Crystal; Space group; System; Functional; Remark; Result
rhombohedral Ca2 O8 Pt3; R3̄m; Cl_{O} center, crystallographic site 6c, frac. coords. [0, 0, 0.1]; r2SCAN with HSE06 band edges; further charges may be stable; "unpaired electrons (charge +1) 0.00; unpaired electrons (charge 0) 1"
monoclinic O4 Y2; C2/m; Cl_{O} center, 4i Wyckoff site with reduced coordinates (0.41, 0, 0.56); r2SCAN with HSE06 band edges; -; "unpaired electrons (charge +1) 0.00; unpaired electrons (charge 0) 1; unpaired electrons (charge -1) 0.00"
orthorhombic Ba2 C2 F3 O6 Y1; Pbcn; O_{F} center, Wyckoff position 8d at (0.09, 0.15, 0.58); r2SCAN with HSE06 band edges; -; "unpaired electrons (charge 0) 1; unpaired electrons (charge -1) 0.00"
bulk Janus 2H-molybdenum sulfide selenide; -; Mn_{Mo} center; r2SCAN+rVV10 with HSE06 band edges; -; "unpaired electrons (charge +1) 0.00; unpaired electrons (charge 0) 1; unpaired electrons (charge -1) 2; unpaired electrons (charge -2) 3"
orthorhombic Al4 Mg2 O18 Si5; Cccm; V_{Mg} center; r2SCAN with HSE06 band edges; further charges may be stable; "unpaired electrons (charge -1) 1; unpaired electrons (charge -2) 0.00"
trigonal Mg2 S3 Sr1; P3̄m1; N_{S} center, Wyckoff position 2d (1/3, 2/3, 0.8); r2SCAN with HSE06 band edges; -; "unpaired electrons (charge +3) 2; unpaired electrons (charge +2) 1; unpaired electrons (charge +1) 0.00; unpaired electrons (charge 0) 1; unpaired electrons (charge -1) 0.00"
orthorhombic calcium zirconate; Pnma; Li_{Ca} center; r2SCAN with HSE06 band edges; -; "unpaired electrons (charge +1) 0.00; unpaired electrons (charge 0) 1; unpaired electrons (charge -1) 0.00"
SrCa4O5; C2/m; O vacancy, site 2c at 0 0 0.5; r2SCAN with HSE06 band edges; further charges may be stable; "unpaired electrons (charge +2) 0.00; unpaired electrons (charge +1) 1; unpaired electrons (charge 0) 0.00"
Nb9VO25; I-4; Nb vacancy, site 8g at 0.12 0.68 0.99; r2SCAN with HSE06 band edges; By its imaginary polar vibration the perfect crystal would distort at 0 K, and these numbers are for the undistorted form; "unpaired electrons (charge +2) 1; unpaired electrons (charge -1) 2; unpaired electrons (charge -5) 0.00"
monoclinic C1 Cl2 N2 Sr2; C2/m; Li_{Sr} center; r2SCAN with HSE06 band edges; further charges may be stable; "unpaired electrons (charge 0) 1; unpaired electrons (charge -1) 0.00"
cubic diamond (carbon); -; Br_{C} center; r2SCAN with HSE06 band edges; -; "unpaired electrons (charge +3) 0.00; unpaired electrons (charge +2) 1; unpaired electrons (charge +1) 0.00; unpaired electrons (charge 0) 1; unpaired electrons (charge -1) 2"
monoclinic ordered In₁.₇₅Ga₀.₂₅O₃; C2/c; Oᵢ center; r2SCAN with HSE06 band edges; further charges may be stable; "unpaired electrons (charge +2) 0.00; unpaired electrons (charge +1) 1; unpaired electrons (charge 0) 0.00; unpaired electrons (charge -2) 0.00"
La2MgZnTe5; Cmc21; Zr on La's site, site 4a at 0 0.13 0.38; r2SCAN+rVV10 with HSE06 band edges; -; "unpaired electrons (charge +1) 0.00; unpaired electrons (charge 0) 1"
triclinic Al1 Ba2 Se5 Y1; P1̄; V_{Se} center, 2i Wyckoff site with reduced coordinates (0.01, 0.76, 0.51); r2SCAN+rVV10 with HSE06 band edges; further charges may be stable; "unpaired electrons (charge +2) 0.00; unpaired electrons (charge +1) 1; unpaired electrons (charge 0) 0.00"
rhombohedral Lu1 O2 Rb1; R3̄m; Zr_{Lu} center; r2SCAN with HSE06 band edges; further charges may be stable; "unpaired electrons (charge +1) 0.00; unpaired electrons (charge 0) 1"
orthorhombic Cd1 Cs1 Ho1 Te3; Cmcm; Cs_{Cd} center; r2SCAN+rVV10 with HSE06 band edges; -; "unpaired electrons (charge +1) 0.00; unpaired electrons (charge 0) 1; unpaired electrons (charge -1) 0.00"
orthorhombic Na2 O2 Pd1; Immm; Ca_{Na} center; r2SCAN with HSE06 band edges; further charges may be stable; "unpaired electrons (charge +1) 0.00; unpaired electrons (charge 0) 1"
orthorhombic B10 Ca1 H4 Li4 O20; Pnc2; V_{H} center, crystallographic site 4c, frac. coords. [0.32, 0.12, 0.36]; r2SCAN with HSE06 band edges; further charges may be stable; "unpaired electrons (charge 0) 1; unpaired electrons (charge -1) 0.00"
monoclinic Ge1 Se3 Si1; C2/m; Se_{Si} center; r2SCAN+rVV10 with HSE06 band edges; further charges may be stable; "unpaired electrons (charge 0) 0.00; unpaired electrons (charge -1) 1; unpaired electrons (charge -2) 0.00"
orthorhombic Cd2 Mg1 S3; Imm2; S_{Cd} center; r2SCAN with HSE06 band edges; -; "unpaired electrons (charge +2) 0.00; unpaired electrons (charge +1) 1; unpaired electrons (charge 0) 0.00; unpaired electrons (charge -1) 1; unpaired electrons (charge -2) 0.00"
CsBaB3O6; P321; B vacancy, site 6g at 0.2 0.58 0.71; r2SCAN with HSE06 band edges; -; "unpaired electrons (charge +1) 0.00; unpaired electrons (charge 0) 1; unpaired electrons (charge -1) 0.00; unpaired electrons (charge -2) 1; unpaired electrons (charge -3) 0.00"
Li4Ca(BO3)2; Pnnm; Li on Ca's site; r2SCAN with HSE06 band edges; further charges may be stable; "unpaired electrons (charge 0) 1; unpaired electrons (charge -1) 0.00"
Sr2BN2F; Pnma; Si on B's site; r2SCAN with HSE06 band edges; -; "unpaired electrons (charge +1) 0.00; unpaired electrons (charge 0) 1; unpaired electrons (charge -1) 0.00"
Mg3HgS4; Pmn21; Co on Mg's site, site 2a at 0 0.17 0; r2SCAN with HSE06 band edges; -; "unpaired electrons (charge +2) 5; unpaired electrons (charge +1) 4; unpaired electrons (charge 0) 3; unpaired electrons (charge -1) 2"
Cd5TeS4; I-4m2; interstitial S; r2SCAN+rVV10 with HSE06 band edges; -; "unpaired electrons (charge +2) 0.00; unpaired electrons (charge +1) 1; unpaired electrons (charge 0) 0.00"
orthorhombic zirconium pyrophosphate; Pnnm; Mn_{Zr} center; r2SCAN with HSE06 band edges; "further charges may be stable; The perfect crystal gains by a distortion that a defect or a carrier set off in another calculation, so it is probably unstable at 0 K, and these numbers are for the undistorted form"; "unpaired electrons (charge 0) 3; unpaired electrons (charge -1) 4; unpaired electrons (charge -2) 5"
tetragonal ordered AgIn₀.₅Ga₀.₅Te₂; I4̄; V_{Ga} center; r2SCAN+rVV10 with HSE06 band edges; further charges may be stable; "unpaired electrons (charge 0) 1; unpaired electrons (charge -1) 0.00; unpaired electrons (charge -3) 0.00"
Ba2Ti4O9F2; C2/m; O on F's site; r2SCAN with HSE06 band edges; further charges may be stable; "unpaired electrons (charge +1) 2; unpaired electrons (charge 0) 1; unpaired electrons (charge -1) 0.00"
2H-copper indium oxide; P6₃/mmc; V_{In} center; r2SCAN with HSE06 band edges; further charges may be stable; "unpaired electrons (charge -2) 1; unpaired electrons (charge -3) 0.00"
monoclinic Hf1 O7 Si2 Sn1; C2; Si_{Hf} center; r2SCAN with HSE06 band edges; further charges may be stable; "unpaired electrons (charge +4) 0.00; unpaired electrons (charge +1) 1; unpaired electrons (charge 0) 0.00"
monoclinic Cu6 S8 Se4 Sn3 Zn3; Cm; V_{Zn} center, site at 0.51 0 0.51, multiplicity 2, Wyckoff letter a; r2SCAN with HSE06 band edges; further charges may be stable; "unpaired electrons (charge -1) 1; unpaired electrons (charge -2) 0.00"
monoclinic Ca1 O21 P6 Ta2; C2/m; La_{Ca} center; r2SCAN with HSE06 band edges; further charges may be stable; "unpaired electrons (charge +1) 0.00; unpaired electrons (charge 0) 1"